Simulation summary

Calculations on the (10-1) surface plane of MnTe2S6 [C2/m] (outermost layer half a layer of S, subsurface half a layer of Te, half a layer of S, half a layer of Mn, half a layer of S, half a layer of Te, half a layer of S and S, from the bulk band edges) with r2SCAN+rVV10 yield a surface electron affinity of 5.11 eV. With hybrid DFT (HSE06), we obtain for the (011) surface plane of SrYAgSe3 [Cmcm] (outermost layer Ag, subsurface Se, from the bulk band edges) a surface electron affinity of 3.60 eV.